When neutral antisite Au on the Sb sublattice in Cs4Au2AsSb [Amm2] (32-site supercell, all Δμ = 0 relative to the elemental phases) is calculated with TM (remark: doubtful: it includes the strain energy of another functional's geometry), the ΔEf is 2.16 eV.

When a neutral As self-interstitial in In6N5As [P31m] (36-site supercell, all Δμ = 0 relative to the elemental phases) is calculated with PET-OMat-S (machine-learned potential), the ΔEf is 3.03 eV.